Computed values

Within LAK, H$_{4}$Mg$_{10}$O$_{18}$Si$_{3}$ (No. 34) is found to have a G$_{iso}$ of 102 GPa, an isotropic Young's modulus of 250 GPa, an isotropic transverse contraction ratio of 0.231, an elastic stiffness constant C$_{11}$ of 286 GPa, an elastic stiffness constant C$_{12}$ of 69.3 GPa and an elastic stiffness constant C$_{13}$ of 98.2 GPa. In the lab, H4Mg10O18Si3 (superhydrous B, Pnnm) shows a shear modulus of 96.99 GPa (Hill average of single-crystal elastic constants) and a Poisson's ratio of 0.24 (Hill average of single-crystal elastic constants).

Within r2SCAN, Al$_{2}$CoMn (No. 139) is found to have an absolute value of the nuclear quadrupole coupling constant of cobalt of 71.1 MHz, a position of the highest-frequency peak in the cobalt NQR spectrum of 15.2 MHz, a zz component of the Al electric-field-gradient tensor in its principal axis system of -0.22 ×10²¹ V/m², an aluminum electric field gradient (EFG) asymmetry parameter of 0.00, an absolute value of the nuclear quadrupole coupling constant of aluminum of 0.783 MHz and a position of the highest-frequency peak in the aluminum NQR spectrum of 0.235 MHz.